Computed values

* orthorhombic ZrGeO4 (Cmmm): WC unit cell volume 133.3 Å³, number of atoms in the cell 12
* rhombohedral Ti3W2 (R-3m): DFT (LDA) volume of the conventional unit cell (hexagonal axes, 15 atoms) 232.0 Å³
* delta-MoN (P63mc): DFT-PBEsol cell volume 157.1 Å³, number of formula units Z 8
* monoclinic Li5Ta24Se49 (Cm): r2SCAN+rVV10 unit cell volume (156 atoms) 3423 Å³
* CsCl-type BePd: DFT (LDA) conventional cell volume (Z = 1) 21.43 Å³
* Heusler Fe2CrGa (Fm-3m): DFT-r2SCAN unit-cell volume (Z = 4) 195.4 Å³
* cubic SiF4 (I-43m): r2SCAN+D4 cell volume V 147.6 Å³, number of atoms in the cell 10, volume per atom 14.76 Å³
* monoclinic Nb2TiPdSi4 (Pm): rev-vdW-DF2 volume of the conventional unit cell 121.5 Å³, number of formula units Z 1, volume per atom 15.19 Å³
* Rb4SeS5 (Cm): DFT-r2SCAN volume of the unit cell 621.0 Å³, number of formula units Z 2
* monoclinic HgCd3Te4 (Cm): PET-OMat-S (machine-learned potential) volume of the unit cell 584.5 Å³, number of atoms in the cell 16, volume per atom 36.53 Å³
* orthorhombic Ga4Al4P5As3 (Pmm2): WC cell volume V 345.3 Å³, number of atoms in the cell 16, volume per atom 21.58 Å³
* monoclinic Rb2Na2Pb4SbAs3 (Cm): DFT-r2SCAN conventional cell volume (24 atoms) 796.6 Å³
* tetragonal Hg2SiSe4 (I-42m): r2SCAN+rVV10 cell volume V 383.0 Å³, number of formula units Z 2
* monoclinic KTa2Te4 (C2/m): r2SCAN+rVV10 conventional cell volume (14 atoms) 412.7 Å³
* orthorhombic Y3Ag3Ga8 (Immm): DFT-PBEsol unit cell volume (28 atoms) 512.4 Å³, volume per atom 18.30 Å³
* In2AlGaTe4 (P3m1): vdW-DF-C09 unit-cell volume (8 atoms) 263.2 Å³